DFT results

With r²SCAN, we obtain for tetragonal Ca$_2$Ag$_3$InAl$_4$ [P$\bar{4}$m2, #115] an elastic modulus c$_{11}$ of 97.7 GPa, an elastic modulus c$_{12}$ of 39.7 GPa, an elastic modulus c$_{13}$ of 59.4 GPa, an elastic modulus c$_{33}$ of 90.7 GPa, an elastic modulus c$_{44}$ of 29.0 GPa and an elastic modulus c$_{66}$ of 29.2 GPa.
Calculations on orthorhombic V$_4$Pd [Fmmm, #69] with r²SCAN yield an elastic modulus c$_{11}$ of 249 GPa, an elastic modulus c$_{12}$ of 154 GPa, an elastic modulus c$_{13}$ of 179 GPa, an elastic modulus c$_{22}$ of 291 GPa, an elastic modulus c$_{23}$ of 154 GPa and an elastic modulus c$_{33}$ of 280 GPa.
With r²SCAN, we obtain for CdSc$_2$S$_4$ thiospinel an elastic modulus c$_{11}$ of 98.9 GPa, an elastic modulus c$_{12}$ of 65.8 GPa and an elastic modulus c$_{44}$ of 37.0 GPa.
Calculations on monoclinic BaGa$_4$Se$_7$ [Pc, #7] with r2SCAN+rVV10 and r2SCAN yield an elastic modulus c$_{46}$ of 0.1 GPa.